DFT results

At the r²SCAN level, YPt4In in No. 216 shows an atomic volume of 18.2 A^3/atom.

According to r²SCAN, LaBiAl2O6 in No. 44 (ε_[100] = +1.5%, uniaxial) has an atomic volume of 11.1 A^3/atom.

At the r²SCAN level, HfNbB2 in Amm2 shows an interband contribution to ε_2 at 3 eV of 14 and an interband contribution to ε_2 at 5 eV of 13.

According to r²SCAN, the Nb 3d core level of A15 Nb3Al in Pm-3n (reference: niobium, in space group 229) has an electron binding energy with the Fermi level taken as zero of 202.46 eV, a XPS binding energy shift of 0.16 eV, a ΔBE (initial-state contribution) of 0.22 eV and a final-state screening contribution to the chemical shift of -0.06 eV.